PET-OMAD-S (machine-learned potential) predicts that VGaS4 (Cmmm) has a conventional cell volume (Z = 2) of 220.7 Å³. r²SCAN+rVV10 predicts that Ga2SbS4 (I4/m) has a unit cell volume of 327.0 Å³ and a number of formula units Z of 2. GGA-PBEsol predicts that BAlAs2 (P-3m1) has a cell volume V (4 atoms) of 60.19 Å³. r²SCAN predicts that Cu4BaS4 (P-3m1) has a unit cell volume of 164.0 Å³ and a number of formula units Z of 1.